Simulation summary

diamond cubic elemental silicon, aluminum-silicon pair (Al_Si–Siᵢ)
functional: DFT-HSE06
remark: Al_Si–Si_i(+2) has rearranged away from the named sites; shallow levels aren't counted
maximum stable defect charge q: 2 e

h-boron nitride, aluminum-vacancy pair (AlB–VN)
functional: DFT-HSE06
remark: shallow levels aren't counted
maximum stable defect charge q: 1 e